{"formula": "CoCuAl₂", "sg": "Cmme, No. 67", "xc": "PET-OMat-S (machine-learned potential)", "unit cell volume (Z = 4) [Å³]": 200.3, "volume per atom [Å³]": 12.52}